Simulation summary

[PBEsol+DMFT] Fe3Ir (P63/mmc): Sommerfeld parameter γ = 16.276 mJ/(mol K²)